{"formula": "Sc6RhCu2", "sg": "Immm", "xc": "r2SCAN meta-GGA", "convex hull distance ΔE_hull [meV atom⁻¹]": 37, "E_coh [eV per atom]": 4.50, "density of states at the Fermi level [per eV per atom]": 0.78, "band-structure Sommerfeld coefficient γ_band [mJ/(mol K²)]": 16.56, "mass per unit volume [g cm⁻³]": 4.73}
{"formula": "ilmenite-type LiTaO3", "experiment": "LiTaO3 (R3c): heat capacity = 102 J/(mol K) (single crystal)", "xc": "r2SCAN meta-GGA", "heat capacity Cv at 50 K [J/(mol K)]": 13.5, "heat capacity Cv at 100 K [J/(mol K)]": 38.0, "heat capacity Cv at 200 K [J/(mol K)]": 74.5, "heat capacity Cv at 298 K [J/(mol K)]": 94.5, "heat capacity Cv at 600 K [J/(mol K)]": 115.0, "heat capacity Cv at 1000 K [J/(mol K)]": 121.0}
{"formula": "Mg2RhIrO6", "sg": "R3", "xc": "r2SCAN meta-GGA", "phonon entropy Sph(50 K) [J/(mol K)]": 6, "phonon entropy Sph(100 K) [J/(mol K)]": 30, "phonon entropy Sph(200 K) [J/(mol K)]": 99, "phonon entropy Sph(298 K) [J/(mol K)]": 164, "phonon entropy Sph(600 K) [J/(mol K)]": 312, "phonon entropy Sph(1000 K) [J/(mol K)]": 433}
{"formula": "ordered Ba1.5Sr0.5MgSi2O7", "sg": "No. 8", "xc": "r2SCAN meta-GGA", "phonon entropy Sph(50 K) [J/(mol K)]": 19, "phonon entropy Sph(100 K) [J/(mol K)]": 65, "phonon entropy Sph(200 K) [J/(mol K)]": 156, "phonon entropy Sph(298 K) [J/(mol K)]": 232, "phonon entropy Sph(600 K) [J/(mol K)]": 402, "phonon entropy Sph(1000 K) [J/(mol K)]": 544}
{"formula": "KLaFe(CN)6", "sg": "No. 163", "xc": "r2SCAN meta-GGA", "phonon entropy Sph(50 K) [J/(mol K)]": 42, "phonon entropy Sph(100 K) [J/(mol K)]": 110, "phonon entropy Sph(200 K) [J/(mol K)]": 228, "phonon entropy Sph(298 K) [J/(mol K)]": 324, "phonon entropy Sph(600 K) [J/(mol K)]": 526, "phonon entropy Sph(1000 K) [J/(mol K)]": 694}
{"formula": "Nb2Pd9Pt", "sg": "P4/mmm", "xc": "r2SCAN meta-GGA", "convex hull distance ΔE_hull [meV atom⁻¹]": 63, "E_coh [eV per atom]": 4.95, "density of states at the Fermi level [per eV per atom]": 0.34, "band-structure Sommerfeld coefficient γ_band [mJ/(mol K²)]": 9.5, "mass per unit volume [g cm⁻³]": 12.18, "spin-orbit-corrected formation energy per atom [eV per atom]": -0.329}
{"formula": "Y3Ru3InGa8", "sg": "No. 221", "xc": "r2SCAN meta-GGA", "convex hull distance ΔE_hull [meV atom⁻¹]": 0.0, "E_coh [eV per atom]": 4.39, "density of states at the Fermi level [per eV per atom]": 0.34, "band-structure Sommerfeld coefficient γ_band [mJ/(mol K²)]": 12.0, "mass per unit volume [g cm⁻³]": 7.80}
{"formula": "Ta2Co3Rh3", "sg": "No. 47", "xc": "r2SCAN meta-GGA", "convex hull distance ΔE_hull [meV atom⁻¹]": 20, "E_coh [eV per atom]": 6.16, "density of states at the Fermi level [per eV per atom]": 0.54, "band-structure Sommerfeld coefficient γ_band [mJ/(mol K²)]": 10.16, "mass per unit volume [g cm⁻³]": 13.11, "spin-orbit-corrected formation energy per atom [eV per atom]": -0.365}
{"formula": "TiV5Mo2", "sg": "No. 139", "xc": "r2SCAN meta-GGA", "convex hull distance ΔE_hull [meV atom⁻¹]": 45, "E_coh [eV per atom]": 4.95, "density of states at the Fermi level [per eV per atom]": 1.13, "band-structure Sommerfeld coefficient γ_band [mJ/(mol K²)]": 21.36, "mass per unit volume [g cm⁻³]": 7.19}
{"formula": "Y6BeI12", "sg": "No. 148", "xc": "a learned potential, harmonic, at constant volume, on a structure that the potential relaxed and DFT didn't", "MLIP harmonic CV(298 K) [J/(mol K)]": 456}
{"formula": "Er3Ru4Ge13", "sg": "Pm-3n", "xc": "r2SCAN meta-GGA", "convex hull distance ΔE_hull [meV atom⁻¹]": 61, "density of states at the Fermi level [per eV per atom]": 0.32, "band-structure Sommerfeld coefficient γ_band [mJ/(mol K²)]": 15.0, "mass per unit volume [g cm⁻³]": 8.55}
{"formula": "BaNb2O4", "sg": "No. 57", "xc": "r2SCAN, harmonic", "r2SCAN first phonon gap ω_top/ω_bottom (no gap = 1)": 1.11, "E_ZPE (r2SCAN) [meV atom⁻¹]": 65.5, "vibrational entropy S_vib at 298 K (r2SCAN) [J/(mol K)]": 131.6}
{"formula": "Ba3Se", "sg": "No. 166", "xc": "r2SCAN+rVV10", "convex hull distance ΔE_hull [meV atom⁻¹]": 79, "E_coh [eV per atom]": 3.46, "density of states at the Fermi level [per eV per atom]": 0.94, "band-structure Sommerfeld coefficient γ_band [mJ/(mol K²)]": 8.88, "mass per unit volume [g cm⁻³]": 3.85}
{"formula": "Li2HfO3", "sg": "No. 65", "xc": "r2SCAN, harmonic, at constant volume", "harmonic vibrational heat capacity at 298 K calculated with r2SCAN [J/(mol K)]": 113.4}
{"formula": "Y3ReO7", "sg": "No. 20", "xc": "r2SCAN meta-GGA", "heat capacity Cv at 50 K [J/(mol K)]": 32, "heat capacity Cv at 100 K [J/(mol K)]": 91, "heat capacity Cv at 200 K [J/(mol K)]": 174, "heat capacity Cv at 298 K [J/(mol K)]": 216, "heat capacity Cv at 600 K [J/(mol K)]": 256, "heat capacity Cv at 1000 K [J/(mol K)]": 267}
{"formula": "ScAlCO", "sg": "No. 166", "xc": "r2SCAN, harmonic, at constant volume", "harmonic vibrational heat capacity at 298 K calculated with r2SCAN [J/(mol K)]": 70.8}
{"formula": "L11 PtAg", "xc": "r2SCAN meta-GGA", "convex hull distance ΔE_hull [meV atom⁻¹]": 0.0, "E_coh [eV per atom]": 4.36, "density of states at the Fermi level [per eV per atom]": 0.39, "band-structure Sommerfeld coefficient γ_band [mJ/(mol K²)]": 1.82, "mass per unit volume [g cm⁻³]": 15.7, "spin-orbit-corrected formation energy per atom [eV per atom]": -0.068}
{"formula": "Co4ZnSi3", "sg": "R3", "xc": "PBEsol+DMFT", "electronic specific-heat coefficient γ [mJ/(mol K²)]": 28.400}
{"formula": "Sr12MgAg5", "sg": "No. 71", "xc": "r2SCAN meta-GGA", "convex hull distance ΔE_hull [meV atom⁻¹]": 20, "E_coh [eV per atom]": 2.24, "density of states at the Fermi level [per eV per atom]": 0.74, "band-structure Sommerfeld coefficient γ_band [mJ/(mol K²)]": 31.5, "mass per unit volume [g cm⁻³]": 3.78}
{"formula": "TaCo3", "sg": "No. 139", "xc": "PBEsol+DMFT", "electronic specific-heat coefficient γ [mJ/(mol K²)]": 27.848}
{"formula": "ZrIrP", "sg": "No. 216", "xc": "GGA-PBEsol", "frequency of the lowest Γ-point optical mode (negative values denote imaginary frequencies) [1/cm]": 207.1, "coefficient of linear expansion at room temperature averaged over the three principal axes [ppm/°C]": 6.652, "Grüneisen parameter at room temperature": 1.732, "heat capacity at constant pressure (300 K) [J/(mol K)]": 69.33, "standard entropy at 298.15 K [J/(mol K)]": 88.29, "birefringence Δn (ne − no)": 0.000}
{"formula": "YFeRh4Ga2", "sg": "No. 123", "xc": "r2SCAN meta-GGA", "convex hull distance ΔE_hull [meV atom⁻¹]": 35, "E_coh [eV per atom]": 5.21, "density of states at the Fermi level [per eV per atom]": 0.36, "band-structure Sommerfeld coefficient γ_band [mJ/(mol K²)]": 6.88, "mass per unit volume [g cm⁻³]": 9.69}
{"formula": "gallium hafnium oxide glass (Ga0.5Hf0.5O1.75)", "xc": "r2SCAN+rVV10", "remark": "a learned potential made the glass", "phonon entropy Sph (T = 300 K) [k_B per atom]": 2.41, "zero-point energy (ZPE) [meV atom⁻¹]": 68.9}
{"formula": "Ba4FeTaO8", "sg": "No. 65", "xc": "r2SCAN+U", "phonon entropy Sph(50 K) [J/(mol K)]": 34, "phonon entropy Sph(100 K) [J/(mol K)]": 111, "phonon entropy Sph(200 K) [J/(mol K)]": 255, "phonon entropy Sph(298 K) [J/(mol K)]": 365, "phonon entropy Sph(600 K) [J/(mol K)]": 588, "phonon entropy Sph(1000 K) [J/(mol K)]": 762}